- BaCuBe₂F₈ (C2/m): r2SCAN+U net magnetic moment 0.1 μB/atom
- C14H16B2FeO4 (C2/m): r2SCAN+rVV10 energy above hull 244 meV/atom, cohesive energy 5.04 eV/atom, density 1.70 g/cm³